| Crystal | System | Theory | Pair binding energy (positive = bound) for Ti_Hf⁰ + Oᵢ²⁺ → (Ti_Hf–Oᵢ)²⁺ [eV] | Pair binding energy (positive = bound) for Ti_Hf⁰ + Oᵢ⁺ → (Ti_Hf–Oᵢ)⁺ [eV] | Pair binding energy (positive = bound) for Ti_Hf⁰ + Oᵢ⁰ → (Ti_Hf–Oᵢ)⁰ [eV] | Pair binding energy (positive = bound) for Ti_Hf⁰ + Oᵢ²⁻ → (Ti_Hf–Oᵢ)²⁻ [eV] | Pair binding energy (positive = bound) for Ti_Hf⁻ + Oᵢ²⁻ → (Ti_Hf–Oᵢ)³⁻ [eV] | Pair binding energy (positive = bound) for Ti_Hf²⁻ + Oᵢ²⁻ → (Ti_Hf–Oᵢ)⁴⁻ [eV] |
|---|---|---|---|---|---|---|---|---|
| baddeleyite-type hafnia | pair made of a Ti atom occupying a Hf lattice site and a native O interstitial | PBE0 | 0.46 | 0.34 | 0.06 | 0.29 | -0.06 | -0.30 |